{"formula": "Ga3AlP2Sb2", "sg": "#25", "xc": "SevenNet-0 (machine-learned potential)", "volume of the unit cell (8 atoms) [Å³]": 198.6}
{"formula": "Cd2SnGeN4", "sg": "#82", "xc": "WC", "volume of the conventional unit cell [Å³]": 227.0, "number of formula units Z": 2}
{"formula": "Sn2GeSi5", "sg": "#1", "xc": "PBEsol", "unit cell volume [Å³]": 377.8, "number of atoms in the cell": 16}
{"formula": "CuBC4N4 (copper(I) tetracyanoborate)", "sg": "#215", "xc": "r²SCAN", "unit cell volume [Å³]": 156.1, "number of formula units Z": 1, "volume per atom [Å³]": 15.61}
{"formula": "Zr4PdAu", "sg": "#97", "xc": "EAM (force field)", "unit-cell volume [Å³]": 262.4, "number of atoms in the cell": 12}
{"formula": "Mn2Fe3Zn3", "sg": "#47", "xc": "PBEsol", "unit cell volume [Å³]": 95.90, "number of atoms in the cell": 8}
{"formula": "Ge6SSe3Te2", "sg": "#8", "xc": "MACE-MPA-0 (machine-learned potential)", "volume of the conventional unit cell (24 atoms) [Å³]": 595.5}
{"formula": "YZrIrO6", "sg": "#2", "xc": "r²SCAN", "conventional cell volume [Å³]": 798.8, "number of atoms in the cell": 63}
{"formula": "Ti2CuBe2", "sg": "#127", "xc": "r²SCAN", "unit cell volume (10 atoms) [Å³]": 123.9}
{"formula": "Ga2Al3BSb5As", "sg": "#8", "xc": "MACE-MPA-0 (machine-learned potential)", "unit-cell volume [Å³]": 640.9, "number of formula units Z": 2, "volume per atom [Å³]": 26.70}
{"formula": "CdZn5Se2Te4", "sg": "#156", "xc": "r²SCAN", "unit cell volume (Z = 1) [Å³]": 331.5}
{"formula": "TiGeO4", "sg": "#65", "xc": "PBE+U", "unit cell volume [Å³]": 126.1, "number of formula units Z": 2}
{"formula": "Cs2Tl2BrCl5", "sg": "I4mm", "xc": "PBEsol", "unit cell volume [Å³]": 691.0, "number of formula units Z": 2}
{"formula": "Ti4AlC2Se", "sg": "#187", "xc": "HSE12", "unit cell volume (Z = 1) [Å³]": 107.1, "volume per atom [Å³]": 13.39}
{"formula": "GaSH", "sg": "P-6m2", "xc": "PET-OMat-S (machine-learned potential)", "unit cell volume (3 atoms) [Å³]": 37.13}
{"formula": "La4CoAu3", "sg": "#123", "xc": "r²SCAN", "unit cell volume (8 atoms) [Å³]": 207.3, "volume per atom [Å³]": 25.91}
{"formula": "Tm2GaGe2", "sg": "#127", "xc": "r²SCAN", "cell volume [Å³]": 205.9, "number of formula units Z": 2}
{"formula": "NaGaSSe", "sg": "#156", "xc": "PBE", "unit cell volume [Å³]": 82.77, "number of formula units Z": 1}
{"formula": "Ir3Si7", "sg": "Im-3m", "xc": "r²SCAN", "unit cell volume [Å³]": 590.4, "number of formula units Z": 4}
{"formula": "rock-salt terbium monosulfide", "xc": "r²SCAN", "unit-cell volume [Å³]": 169.9, "number of atoms in the cell": 8}
{"formula": "Ag3RhHfO5", "sg": "#157", "xc": "r²SCAN", "cell volume V [Å³]": 841.8, "number of formula units Z": 6, "volume per atom [Å³]": 14.03}
{"formula": "LiCa3YMg3SeS7", "sg": "#160", "xc": "PBEsol", "unit cell volume (hexagonal axes) [Å³]": 968.2, "number of atoms in the cell": 48, "volume per atom [Å³]": 20.17}
{"formula": "Sc2AgGa2", "sg": "#12", "xc": "MACE-MPA-0 (machine-learned potential)", "unit cell volume [Å³]": 392.1, "number of atoms in the cell": 20, "volume per atom [Å³]": 19.60}
{"formula": "In5As3Sb2", "sg": "#12", "xc": "PBEsol", "conventional cell volume (20 atoms) [Å³]": 490.6}
{"formula": "In2GaAlS6", "sg": "#187", "xc": "LDA", "cell volume [Å³]": 202.0, "number of formula units Z": 1}
{"formula": "B1 strontium monosulfide", "xc": "r²SCAN", "unit cell volume [Å³]": 221.1, "number of atoms in the cell": 8}
{"formula": "ZnInAsSe", "sg": "#160", "xc": "r²SCAN+rVV10", "unit cell volume (hexagonal axes) [Å³]": 305.8, "number of atoms in the cell": 12}
{"formula": "Lu15AgTi16O56", "sg": "#12", "xc": "r²SCAN", "unit cell volume [Å³]": 2012, "number of formula units Z": 2}
{"formula": "RbK3Cu4O4", "sg": "#44", "xc": "MACE-MPA-0 (machine-learned potential)", "conventional cell volume [Å³]": 545.8, "number of formula units Z": 2}
{"formula": "antifluorite dirubidium selenide", "xc": "r²SCAN", "unit cell volume (12 atoms) [Å³]": 522.1}
{"formula": "NbRuIrCo", "sg": "#47", "xc": "SCAN", "cell volume (Z = 1) [Å³]": 54.23}
{"formula": "BaSrHf2O6", "sg": "#38", "xc": "SevenNet-l3i5 (machine-learned potential)", "unit cell volume [Å³]": 290.3, "number of formula units Z": 2, "volume per atom [Å³]": 14.52}